r2SCAN run on CsRbH2Te2 (space group P21/m), 2 + 2 superlattice finished: directional harmonic mean hole mass ⟨1/mh*⟩⁻¹ = 0.856 m₀